r2SCAN run on IrCo2 (P-6m2), (11-20) surface, 3.9 Å film (remark: not the ground state) finished: electronic DOS in a window of about ±0.2 eV centered on the Fermi energy = 0.720 states/eV per atom, spin polarization P close to the Fermi level = -41.31 %, maximum spin magnetic moment on a single atom = 2.239 Bohr magnetons
TASK run on Zr2NS (P6_3/mmc, No. 194) finished: electronic DOS in a window of about ±0.2 eV centered on the Fermi energy = 0.362 states/eV per atom